We ran r2SCAN on Pt4SeS3 (space group P-4m2) and found that its band edge's slope at 300 K (conduction edge at a fixed lattice) is -0.15 meV/K, its band edge's zero point shift (conduction edge at a fixed lattice) is -18 meV and its band edge's shift at 300 K (conduction edge at a fixed lattice) is -51 meV.